DFT results

r²SCAN run on zirconia (ZrO₂) [C2/m] finished: enthalpy of formation = -3.58 eV per atom; vs expt.: ZrO2 (phase not stated): formation enthalpy = -1100 kJ/mol (293 K)
WC run on LaAgIn5 [P4/mmm] finished: enthalpy of formation = -0.29 eV per atom